Computed values

Formula	Symmetry	Case	Functional	Remark	Result
orthorhombic BaCa₅Zn₆	Cmmm, no. 65	-	r²SCAN	-	stiffness coefficient c44 21.8 GPa; stiffness coefficient c55 22.9 GPa; stiffness coefficient c66 13.2 GPa
a-Si₃₀.₆Sr₁₂.₅O₂₃.₃N₃₃.₆	-	-	r2SCAN+rVV10	a learned potential made the glass	material density 3.419 g/cc; E-modulus 116.332 GPa; average number of nearest neighbors per cation 4.866; bond length (mean) 2.118 angstrom; formation energy -1.957 eV/atom
tetragonal Ti₂NbZnN	P4/mmm, no. 123	-	r²SCAN	-	imaginary dielectric function ε_2 (interband only) at 0.5 eV 63; imaginary dielectric function ε_2 (interband only) at 0.75 eV 45; imaginary dielectric function ε_2 (interband only) at 1 eV 28; imaginary dielectric function ε_2 (interband only) at 1.25 eV 24; imaginary dielectric function ε_2 (interband only) at 1.5 eV 23; imaginary dielectric function ε_2 (interband only) at 2 eV 27
tetragonal Ba₂ZnN₂ (110)/trigonal SiO₂ (101̄0)	-	-	r2SCAN+rVV10	-	shortest film–substrate distance 1.67 angstrom
CuCdAlS3	Cm	-	r²SCAN	signs depend on the cell's orientation	ionic contribution to the electro-optic coefficient r11 -1.00 pm/V; ionic contribution to the electro-optic coefficient r33 0.41 pm/V; ionic contribution to the electro-optic coefficient r23 -0.42 pm/V; ionic contribution to the electro-optic coefficient r42 -0.90 pm/V; ionic contribution to the electro-optic coefficient r31 0.99 pm/V; ionic contribution to the electro-optic coefficient r13 0.36 pm/V
tetragonal ordered CaAu₂In₀.₅Ga₁.₅	P4̄m2, no. 115	-	r²SCAN	-	average Ca Bader charge 1.47 e; average Au Bader charge -1.09 e; average In Bader charge 0.44 e; average Ga Bader charge 0.33 e
tetragonal Sc₄PtIn₃	P4/mmm, no. 123	-	r²SCAN	-	theoretical bandgap energy 0.0 eV
H_i at the In₀.₅Ga₀.₅As/InP(001) heterointerface	-	1.43×10¹⁴ per cm²	r²SCAN	-	energy of segregation to the interface from within InP -0.02 eV; energy of segregation to the interface from within In₀.₅Ga₀.₅As 0.04 eV; partition energy E_part (in In₀.₅Ga₀.₅As − in InP) -0.06 eV
Ti2Pd4Au3	C2/m	-	r²SCAN	-	free-carrier plasma energy without interband screening 3.15 eV; lowest principal unscreened plasma frequency 2.73 eV; absorptance averaged over the solar spectrum in the opaque limit 42 %; fraction of daylight transmitted by a 10-nm-thick film 16 %; energy width ΔE of the hyperbolic window 0.00 eV; avg. Im ε_inter for λ from 800 to 2500 nm 32
tetragonal EuNi₂As₂	P4/nmm, no. 129	-	r²SCAN	-	D_calc 8.40 g/cc; energy relative to competing phases -24 meV/atom; cohesion energy 4.24 eV/atom; DOS(E_F) 0.76 per eV per atom
rhombohedral Ti₂CSb	R3̄m, no. 166	-	r²SCAN	-	DOS at the Fermi level (SOC included) 0.76 per eV per atom
orthorhombic GaSCl	Pmn2₁, no. 31	at 300 K	r2SCAN+rVV10	-	frequency below which phonons contribute 50% of κ_L 60 1/cm; frequency below which phonons contribute 90% of κ_L 152 1/cm
tetragonal Zr₄CoZn	P4/mcc, no. 124	-	r²SCAN	-	magnitude of e²qQ/h at the Co site 22.4 MHz; highest NQR transition frequency for Co 4.81 MHz; electric field gradient (EFG) V_zz at zinc nuclei 3.09 ×10²¹ V/m²; asymmetry parameter of the electric field gradient at Zn 0.00; magnitude of e²qQ/h at the Zn site 9.11 MHz; highest NQR transition frequency for Zn 2.73 MHz
trigonal ordered ZrSe₁.₅Te₀.₅	P3m1, no. 156	on the lattice of Pt2Se3Te	r2SCAN+rVV10	-	near-Fermi-level density of states (DOS, window half-width ≈ 0.2 eV) 0.191 states/eV per atom
rhombohedral Rh₂Cu₃	R3̄m, no. 166	-	r²SCAN	-	heat of formation 0.0 eV/atom
tetragonal LaCo₂GeP	I4mm, no. 107	-	r²SCAN	-	average La Bader charge 1.53 e; average Co Bader charge -0.09 e; average Ge Bader charge -0.46 e; average P Bader charge -0.89 e
t-ZrO₂ (001)/orthorhombic GeAsSe (001) junction	-	-	r2SCAN+rVV10 with HSE06 band edges	-	valence band offset E_v(ZrO₂) − E_v(GeAsSe) -2.02 eV; conduction band offset E_c(ZrO₂) − E_c(GeAsSe) 1.40 eV
Ba6SbI5	C2/m	-	r2SCAN+rVV10	-	DOS at the Fermi level (SOC included) 0.53 per eV per atom
Fe2P-type Pd₂Si (101̄0)/hexagonal GdInO₃ (112̄0), lattice match 2	-	-	r2SCAN+rVV10	-	shortest film–substrate distance 1.65 angstrom; dipole-induced potential shift at the interface 1.29 eV
trigonal Ta₄W₅	P3̄m1, no. 164	-	optB88-vdW	-	near-Fermi-level density of states (DOS, window half-width ≈ 0.2 eV) 0.634 states/eV per atom
orthorhombic Hf₂ZrPd₃	Cmmm, no. 65	-	r²SCAN	-	magnitude of e²qQ/h at the Zr site 6.14 MHz; highest NQR transition frequency for Zr 1.80 MHz
Si3As4	P-43m	electrons	r2SCAN+SOC	The undoped crystal's own electrons and holes change the coefficient by 10 μV/K or more up to 10¹⁸ per cm³ at 600 K and up to 10¹⁹ at 900 K, and the second set's often at heavier doping and lower temperature too. Those values hang on the gap, and on giving electrons and holes the same relaxation time. r2SCAN usually makes a gap too narrow. HSE06 gives these bands a gap of 0.92 eV	maximum S²σ/τ at 300 K 7.6 ×10¹⁰ W/(m K² s); maximum S²σ/τ at 600 K 21 ×10¹⁰ W/(m K² s); maximum S²σ/τ at 900 K 41 ×10¹⁰ W/(m K² s)
CeNiZn	P-62m	-	r²SCAN	-	heat of formation -0.4 eV/atom
cubic HfRhPdSn	F4̄3m, no. 216	on the lattice of HfRhNiSn	HSE06	-	frequency of the lowest Γ-point optical mode (negative values denote imaginary frequencies) 86.04 1/cm